First-principles data

Formula  Space group  Functional  Result
Ti2PdB2  No. 65  PBEsol  average volume per atom 11.1 Å³ per atom
Ca3Cr2Si4O14  No. 15  r²SCAN+U  stiffness coefficient c46 26.3 GPa